Rb4Ac3NpTe8 (R-3m)
functional: r2SCAN+rVV10
number of 5f electrons per neptunium atom in filled states: 4.2
barycentre of the filled part of the Np 5f band referenced to the valence band edge Ev: -0.52 eV
number of 5s electrons per tellurium atom in filled states: 1.7
barycentre of the filled part of the Te 5s band referenced to the valence band edge Ev: -10.04 eV
number of 5p electrons per tellurium atom in filled states: 4.7
barycentre of the filled part of the Te 5p band referenced to the valence band edge Ev: -1.70 eV

Ca3PdSn3Bi2 (P-62m)
functional: r2SCAN+rVV10
small-sphere absorption in water over the 400–700 nm range: 14 μm²/μm³
small-sphere absorption in water over the 700–1350 nm range: 8.8 μm²/μm³

NaNpO(PO4) (C2/c)
functional: r2SCAN
Np-site μ_spin magnitude (incl. SOC): 2.39 μB
total spin magnetization with SOC: 2.88 μB per formula unit

MgNbF6 (C2/m)
functional: r2SCAN
μ_0M_s: 0.10 T